First-principles data

Li3LaP2 (P-3m1, No. 164) was studied in r2SCAN, where its distance to the next valence band equals 0.00 eV. Within r²SCAN+rVV10, C16H14BaO8 (C2/c, No. 15) is found to have a distance to the next valence band of 0.00 eV. Mg3ZnO4 (P4/mmm, No. 123) was studied in r2SCAN, where its distance to the next valence band equals 0.50 eV. Within r2SCAN, dolomite-type BaSn(BO3)2 is found to have a distance to the next valence band of 0.10 eV. Tb2GeB2O8 (Pbcn, No. 60) was studied in r2SCAN, where its distance to the next valence band equals 0.00 eV. Within r²SCAN+rVV10, RbCuWS4 (P21/m) is found to have a distance to the next valence band of 0.06 eV. C18H20CdN6O8 (P-1, No. 2) was studied in r²SCAN+rVV10, where its distance to the next valence band equals 0.21 eV. Within r2SCAN, Ga3SiCN3 (Pm, No. 6) is found to have a distance to the next valence band of 0.08 eV. Within r²SCAN+rVV10, RbLi2AsSe4 (I-42m, No. 121) is found to have a distance to the next valence band of 0.04 eV. Within r²SCAN+rVV10, FrLiMgSe2 (I-4m2, No. 119) is found to have a distance to the next valence band of 0.00 eV. Within r2SCAN, Ba2CaTc2N6 (C2/m, No. 12) is found to have a distance to the next valence band of 0.06 eV. Within r²SCAN+rVV10, FrKTl2Cl8 (I-4, No. 82) is found to have a distance to the next valence band of 0.00 eV. Within r²SCAN+rVV10, Cd2TeSe (P-4m2, No. 115) is found to have a distance to the next valence band of 0.00 eV. C18H32O22Y2 (P-1, No. 2) was studied in r²SCAN+rVV10, where its distance to the next valence band equals 0.18 eV. Ba3ZnON2 (P4/mmm, No. 123) was studied in r2SCAN, where its distance to the next valence band equals 0.00 eV. Within r2SCAN, CsBrO4 (I41/amd) is found to have a distance to the next valence band of 0.00 eV. Rb2TeI4Br2 (C2/m) was studied in r²SCAN+rVV10, where its distance to the next valence band equals 0.25 eV. Within r²SCAN+rVV10, Cs2TiTe2Se (P-1, No. 2) is found to have a distance to the next valence band of 0.05 eV. Within r²SCAN+rVV10, BaMgGeS4 (Fdd2, No. 43) is found to have a distance to the next valence band of 0.00 eV. Within r²SCAN+rVV10, Se2S (P1, No. 1) is found to have a distance to the next valence band of 0.05 eV. NaTl2GaI4 (P2/m, No. 10) was studied in r²SCAN+rVV10, where its distance to the next valence band equals 1.47 eV. Within r2SCAN, KInSiF6 (P312, No. 149) is found to have a distance to the next valence band of 1.81 eV. Cu2MoO4 (Fd-3m) was studied in r2SCAN, where its distance to the next valence band equals 0.00 eV. Within r²SCAN+rVV10, Li2BaTiSe4 (I-42m) is found to have a distance to the next valence band of 0.40 eV.